r2SCAN + spin-orbit coupling run on ordered Ga0.5Al0.5As0.5P0.5 (space group #160), holes finished: Seebeck coefficient S at T = 300 K and doping concentration 1e+18 cm⁻³ = 464 μV K⁻¹, Seebeck coefficient S at T = 300 K and doping concentration 1e+19 cm⁻³ = 279 μV K⁻¹, Seebeck coefficient S at T = 300 K and doping concentration 1e+20 cm⁻³ = 135 μV K⁻¹, Seebeck coefficient S at T = 300 K and doping concentration 1e+21 cm⁻³ = 51 μV K⁻¹
r2SCAN + spin-orbit coupling run on anti-K2NiF4-type Ca4Bi2O, holes (remark: The undoped crystal's own electrons and holes change the coefficient by 10 μV/K or more up to 10¹⁸ per cm³ at 900 K, and the second set's often at heavier doping and lower temperature too. Those values hang on the gap, and on giving electrons and holes the same relaxation time. r2SCAN usually makes a gap too narrow. HSE06 gives these bands a gap of 0.87 eV) finished: Seebeck coefficient S at T = 300 K and doping concentration 1e+18 cm⁻³ = 376 μV K⁻¹, Seebeck coefficient S at T = 300 K and doping concentration 1e+19 cm⁻³ = 194 μV K⁻¹, Seebeck coefficient S at T = 300 K and doping concentration 1e+20 cm⁻³ = 63 μV K⁻¹
r2SCAN + spin-orbit coupling run on LaAg2BiO2Se2 (space group #99), holes (remark: The undoped crystal's own electrons and holes change the coefficient by 10 μV/K or more up to 10¹⁸ per cm³ at 600 K and up to 10²⁰ at 900 K, and the second set's often at heavier doping and lower temperature too. Those values, of which some even have their sign reversed, hang on the gap, and on giving electrons and holes the same relaxation time. r2SCAN usually makes a gap too narrow. HSE06 gives these bands a gap of 0.92 eV) finished: Seebeck coefficient S at T = 300 K and doping concentration 1e+18 cm⁻³ = 651 μV K⁻¹, Seebeck coefficient S at T = 300 K and doping concentration 1e+19 cm⁻³ = 454 μV K⁻¹, Seebeck coefficient S at T = 300 K and doping concentration 1e+20 cm⁻³ = 263 μV K⁻¹, Seebeck coefficient S at T = 300 K and doping concentration 1e+21 cm⁻³ = 98 μV K⁻¹
r2SCAN + spin-orbit coupling run on Sn2OF2 (space group C2/m), electrons finished: Seebeck coefficient S at T = 300 K and doping concentration 1e+18 cm⁻³ = -480 μV K⁻¹, Seebeck coefficient S at T = 300 K and doping concentration 1e+19 cm⁻³ = -285 μV K⁻¹, Seebeck coefficient S at T = 300 K and doping concentration 1e+20 cm⁻³ = -125 μV K⁻¹, Seebeck coefficient S at T = 300 K and doping concentration 1e+21 cm⁻³ = -56 μV K⁻¹
HSE06 + spin-orbit coupling run on Na8SnSi6O18 (space group #166), holes (remark: The holes are so heavy that they may hop rather than move in bands, which the calculation assumes) finished: Seebeck coefficient S at T = 300 K and doping concentration 1e+18 cm⁻³ = 795 μV K⁻¹, Seebeck coefficient S at T = 300 K and doping concentration 1e+19 cm⁻³ = 596 μV K⁻¹, Seebeck coefficient S at T = 300 K and doping concentration 1e+20 cm⁻³ = 399 μV K⁻¹, Seebeck coefficient S at T = 300 K and doping concentration 1e+21 cm⁻³ = 204 μV K⁻¹
HSE06 + spin-orbit coupling run on SrYSi4N7 (space group #186), holes finished: Seebeck coefficient S at T = 300 K and doping concentration 1e+18 cm⁻³ = 682 μV K⁻¹, Seebeck coefficient S at T = 300 K and doping concentration 1e+19 cm⁻³ = 484 μV K⁻¹, Seebeck coefficient S at T = 300 K and doping concentration 1e+20 cm⁻³ = 287 μV K⁻¹
r2SCAN + spin-orbit coupling run on Sr3CaF8 (space group I4/mmm), holes finished: Seebeck coefficient S at T = 300 K and doping concentration 1e+18 cm⁻³ = 804 μV K⁻¹, Seebeck coefficient S at T = 300 K and doping concentration 1e+19 cm⁻³ = 606 μV K⁻¹, Seebeck coefficient S at T = 300 K and doping concentration 1e+20 cm⁻³ = 409 μV K⁻¹, Seebeck coefficient S at T = 300 K and doping concentration 1e+21 cm⁻³ = 226 μV K⁻¹
r2SCAN + spin-orbit coupling run on BaCaSi (space group #62), holes (remark: The undoped crystal's own electrons and holes change the coefficient by 10 μV/K or more up to 10¹⁹ per cm³ at 600 K and up to 10²⁰ at 900 K, and the second set's often at heavier doping and lower temperature too. Those values, of which some even have their sign reversed, hang on the gap, and on giving electrons and holes the same relaxation time. r2SCAN usually makes a gap too narrow. HSE06 gives these bands a gap of 0.68 eV) finished: Seebeck coefficient S at T = 300 K and doping concentration 1e+18 cm⁻³ = 549 μV K⁻¹, Seebeck coefficient S at T = 300 K and doping concentration 1e+19 cm⁻³ = 352 μV K⁻¹, Seebeck coefficient S at T = 300 K and doping concentration 1e+20 cm⁻³ = 170 μV K⁻¹, Seebeck coefficient S at T = 300 K and doping concentration 1e+21 cm⁻³ = 57 μV K⁻¹
HSE06 hybrid DFT run on TbTaO4 (space group #13), electrons finished: Seebeck coefficient S at T = 300 K and doping concentration 1e+18 cm⁻³ = -620 μV K⁻¹, Seebeck coefficient S at T = 300 K and doping concentration 1e+19 cm⁻³ = -423 μV K⁻¹, Seebeck coefficient S at T = 300 K and doping concentration 1e+20 cm⁻³ = -231 μV K⁻¹, Seebeck coefficient S at T = 300 K and doping concentration 1e+21 cm⁻³ = -76 μV K⁻¹
HSE06 + spin-orbit coupling run on Hf2Ni2GaSb (space group #122), electrons finished: Seebeck coefficient S at T = 300 K and doping concentration 1e+18 cm⁻³ = -480 μV K⁻¹, Seebeck coefficient S at T = 300 K and doping concentration 1e+19 cm⁻³ = -292 μV K⁻¹, Seebeck coefficient S at T = 300 K and doping concentration 1e+20 cm⁻³ = -144 μV K⁻¹, Seebeck coefficient S at T = 300 K and doping concentration 1e+21 cm⁻³ = -36 μV K⁻¹
r2SCAN + spin-orbit coupling run on Y3WB7 (space group #63), electrons (remark: The undoped crystal's own electrons and holes change the coefficient by 10 μV/K or more up to 10²¹ per cm³ at 300 K, up to 10²¹ at 600 K and up to 10²¹ at 900 K, and the second set's often at heavier doping and lower temperature too. Those values hang on the overlap, and on giving electrons and holes the same relaxation time. r2SCAN can close a real gap. HSE06 gives these bands no gap) finished: Seebeck coefficient S at T = 300 K and doping concentration 1e+18 cm⁻³ = -19 μV K⁻¹, Seebeck coefficient S at T = 300 K and doping concentration 1e+19 cm⁻³ = -20 μV K⁻¹, Seebeck coefficient S at T = 300 K and doping concentration 1e+20 cm⁻³ = -24 μV K⁻¹, Seebeck coefficient S at T = 300 K and doping concentration 1e+21 cm⁻³ = -26 μV K⁻¹
r2SCAN + spin-orbit coupling run on Cu2HgSiSeS3 (space group #8), electrons (remark: The undoped crystal's own electrons and holes change the coefficient by 10 μV/K or more up to 10¹⁹ per cm³ at 900 K, and the second set's often at heavier doping and lower temperature too. Those values hang on the gap, and on giving electrons and holes the same relaxation time. r2SCAN usually makes a gap too narrow. HSE06 gives these bands a gap of 1.39 eV) finished: Seebeck coefficient S at T = 300 K and doping concentration 1e+18 cm⁻³ = -268 μV K⁻¹, Seebeck coefficient S at T = 300 K and doping concentration 1e+19 cm⁻³ = -106 μV K⁻¹, Seebeck coefficient S at T = 300 K and doping concentration 1e+20 cm⁻³ = -48 μV K⁻¹